According to r2SCAN+U, CuAl2O4 [Imma] has a cell volume of 262.9 Å³ and a number of formula units Z of 4.
At the r2SCAN+rVV10 level, triclinic In(NH3)3Cl3 [No. 2] shows a cell volume of 370.9 Å³ and a number of atoms in the cell of 32.
According to GGA-PBEsol, tetragonal BaAgGa [No. 129] has a cell volume (6 atoms) of 164.2 Å³.
According to LDA, cubic CaLu2O4 [No. 227] has a cell volume (56 atoms) of 804.5 Å³.